DFT results

According to DFT-r2SCAN, Co3InB [Pm-3m] has a net magnetic moment of 0.00 μB/formula unit.
According to r2SCAN+rVV10, Tl<sub>5</sub>Hg<sub>2</sub>I<sub>4</sub>Br<sub>5</sub> [I4/mcm] has a net magnetic moment of 0.00 μB/formula unit.
At the DFT-PBE level, CaZn<sub>2</sub>Si<sub>2</sub> [I4/mmm] shows a net magnetic moment of 0.00 μB/formula unit.
At the DFT-r2SCAN level, VCr<sub>7</sub>Fe [Fmm2] (remark: another spin order may be lower) shows a net magnetic moment of 1.85 μB/formula unit.
At the r2SCAN+rVV10 level, CuUCl6 [C2/m] shows a net magnetic moment of 1.00 μB/formula unit.
At the DFT-PBE level, Ca<sub>2</sub>Mn<sub>2</sub>Ga [C2/c] shows a net magnetic moment of 0.00 μB/formula unit.
At the DFT-r2SCAN level, Sc2Fe3Ir [P63/mmc] shows a net magnetic moment of 6.39 μB/formula unit.
According to B3LYP, EuZnGeS4 [Fddd] has a net magnetic moment of 3.5 μB/formula unit.